Compound	Space group	Method	Remark	Result
AlTcTi$_2$	P4/mmm	r2SCAN meta-GGA	-	total spin moment per formula unit 0.00 μB
manganese arsenide	Pnma	LAK	-	total spin moment 2.40 μB per formula unit
Ni$_2$Sc	Fd$\bar{3}$m	BEEF-vdW	-	total magnetic moment 0.00 μB/formula unit
NiLaO$_2$	R$\bar{3}$m	MGGAC	another spin order may be lower	total spin moment 1.00 μB per formula unit